Simulation summary

Y4ZrAg5 (P4/mmm) by r2SCAN meta-GGA => ΔHf -0.24 eV/atom
CaCu3Co4O12(110) surface (Im-3) by r2SCAN meta-GGA => surface energy per unit area 1.21 J/m²
MgZrAu (P4/nmm) by HISS => electronic density of states near the Fermi level (within about 0.2 eV) 0.234 states/eV per atom
Ta3Mn (Cmmm) by PET-OMat-S (machine-learned potential) => V/N 16.5 A^3/atom